| Formula | Space group | System | Functional | Remark | Result |
|---|---|---|---|---|---|
| LiTlZn2O4 | I-42m | - | DFT-r2SCAN | - | band gap pressure coefficient -0.7 meV/GPa; calculated volume deformation potential of the band gap a_V 0.08 eV; calculated slope of the minimum direct gap vs. ln(V/V_0) 0.08 eV; bulk modulus 101 GPa |
| Ba2Pd5In4 | Fmmm | - | DFT-r2SCAN | - | modulus of rigidity 24.5 GPa; tensile modulus 65.9 GPa; Poisson's ratio ν 0.34; volumetric mass density 8.00 g/cm^3; bulk modulus 67.5 GPa; elastic anisotropy (universal index) 0.61 |
| Fe3SnGe | R-3m | - | DFT-r2SCAN | - | CIELAB lightness 80; CIELAB a* -3; b* value 7; CIELAB chroma C* 8 |
| RhHf2N2 | I4/mmm | - | DFT-r2SCAN | metallic, and in good metals electrons carry most of the heat | electronic thermal conductivity from the Wiedemann–Franz law at 300 K 45 W/(m K); B/G ratio 1.78; longitudinal wave velocity 5.97 km/s; shear-wave speed c_s 3.38 km/s; mean sound speed 3.76 km/s; Debye temp. 486 K; κ_min 1.3 W/(m K) |
| Ge3Cl2Br4 | P-3m1 | +3.6% biaxial strain parallel to (0001) | rev-vdW-DF2 | - | hole effective mass m_h* harmonically averaged over directions 1.398 m0; energy relative to the unstrained structure 9.713 meV/atom; average in-plane stress (σ_xx + σ_yy)/2 (tensile > 0) 1.528 GPa |
| FeSi-type ruthenium monosilicide | - | - | DFT-r2SCAN | - | mass-specific heat capacity at 300 K 0.334 J/(g K) |
| C4H8AgNO4S2 | P21/c | - | r²SCAN+rVV10 shifted to the HSE06 gap | - | n_∞ 1.81; high-frequency relative permittivity 3.27; refractive index n (λ = 589 nm) 1.84; static electronic birefringence 0.072; refractive-index anisotropy at 589 nm 0.078; V-number 35 |
| VSb(PO4)2 | P21/m | - | r²SCAN+U shifted to the HSE06 gap | - | threshold energy for direct absorption of 1 per micrometer 3.41 eV; calculated absorption onset relative to the band gap 0.23 eV; threshold energy for direct absorption of 10 per micrometer 5.35 eV; α at 589 nm (direct transitions only) 0.00 per μm; ideal solar cell efficiency for a 0.5 μm thick absorber with direct absorption only 1.0 % |